DFT results

DFT (r2SCAN) gives IrZr$_2$ [Pnma] a volume of 21 Å³/atom.
r2SCAN+rVV10 gives Rb$_2$CsTe$_2$ [Cmcm] a unscreened plasma energy of free electrons of 1.92 eV, a least unscreened plasma energy over polarisations of 0.01 eV, a lowest plasmon of 1.46 eV, an interband onset of 2.57 eV, a width of clear window above plasmon of 1.11 eV and a sunlight absorbed by an opaque piece of 78 %.
r2SCAN + SOC predicts that MnCoFr$_2$S$_4$ [Fddd] has a magnetic anisotropy constant of 0.12 MJ/m³ and a magnetic anisotropy energy of 0.092 meV per magnetic atom.
spin-polarised G0W0@r2SCAN (with PBEsol+U's spin-orbit coupling added) gives orthorhombic perovskite VScO$_3$ (start: r²SCAN) a splitting of the conduction edge between the spins by G0W0 from r2SCAN with spin-orbit coupling of 0.99 eV and a margin from the conduction edge up to the lowest empty d level by G0W0 from r2SCAN with spin-orbit coupling of 0.00 eV.
r2SCAN+rVV10 with HSE06 band edges predicts that F-43m TaRuSb(110) on F-43m AlP(110) has a valence offset (film less substrate) of 0.749 eV and a conduction offset (film less substrate) of -0.269 eV.
DFT (r2SCAN) gives dysprosium rhodium boride (DyRh₃B₂) [P6/mmm, #191] a states at the Fermi level per eV per atom of its element (Dy 5d) of 0.29, a states at the Fermi level per eV per atom of its element (Rh 4d) of 0.39 and a states at the Fermi level per eV per atom of its element (B 2p) of 0.22.
HSE06 + SOC predicts that rhombohedral WLaN$_3$ has a undoped conductivity over relaxation time (900 K) of 0.00014 ×10¹⁸ per Ω m s.
PBEsol with the coupling to phonons predicts that Th3P4-type La$_3$S$_4$ has a Sommerfeld coefficient γ of 38.69 mJ/(mol K²).
DFT (r2SCAN) gives Sn$_6$Pt$_5$Mg$_4$ [R3m] an interband ε2 (0.5 eV) of 82, an interband ε2 (0.75 eV) of 48, an interband ε2 (1 eV) of 25, an interband ε2 (1.25 eV) of 15, an interband ε2 (1.5 eV) of 10 and an interband ε2 (2 eV) of 6.3.
DFT (r2SCAN) gives the (101) surface of Ho2Al [Pnma] (ending in Al over Ho and 2 Ho) a tensile surface stress averaged over directions of 0.7 N/m.
r2SCAN+rVV10 gives BaYAgTe3 [Cmcm] (at 300 K) a lattice thermal conductivity within one 100 nm grain (a) of 1.5 W/(m K), a lattice thermal conductivity within one 100 nm grain (b) of 0.62 W/(m K) and a lattice thermal conductivity within one 100 nm grain (c) of 1.1 W/(m K).
DFT (r2SCAN) gives Al$_6$MoTi [P4/mmm] a states at the Fermi level of 0.22 per eV per atom.
DFT (r2SCAN) predicts that AgGeO$_5$As [C2/c] (600 K) has a frequency below which heat is carried (50%) of 77 cm-1 and a frequency below which heat is carried (90%) of 359 cm-1.
DFT (r2SCAN) gives colemanite (CaB$_3$O$_4$(OH)$_3$·H$_2$O) a distance to the next valence band of 0.00 eV.
DFT (r2SCAN) gives Ag$_{10}$LaSr [Pmmm] a states at the Fermi level per eV per atom of its element (Sr 4d) of 0.68, a states at the Fermi level per eV per atom of its element (La 5d) of 1.53, a states at the Fermi level per eV per atom of its element (La 4f) of 0.11 and a states at the Fermi level per eV per atom of its element (Ag 4d) of 0.063.
r2SCAN+rVV10 shifted to the HSE06 gap gives Bi$_3$AsS$_6$ [P2$_1$/m] a calculated onset above band gap of 0.31 eV, an onset of direct absorption at 10 per μm of 1.99 eV, a direct absorption at 589 nm of 8.8 per μm and an efficiency of an ideal solar cell 0.5 μm thick by direct absorption of 24.6 %.